- CaGa2Te4 (space group I422): r2SCAN+rVV10 and r2SCAN maximum longitudinal piezoelectric modulus e 0.00 C/m2, piezoelectric coefficient d33 maximized over crystal orientation 0.0 pC/N, max. shear d coefficient 1.4 pC/N, absolute value of the hydrostatic piezoelectric modulus dh 0.0 pC/N, effective g33 along the optimum direction 0.0 mV m/N, maximum piezoelectric coupling k² for the thickness mode 0.0 %
- ScIn3S6 (space group R3): DFT (r2SCAN) maximum longitudinal piezoelectric modulus e 0.16 C/m2, piezoelectric coefficient d33 maximized over crystal orientation 2.2 pC/N, max. shear d coefficient 5.1 pC/N, absolute value of the hydrostatic piezoelectric modulus dh 0.8 pC/N, effective g33 along the optimum direction 13.3 mV m/N, maximum piezoelectric coupling k² for the thickness mode 0.1 %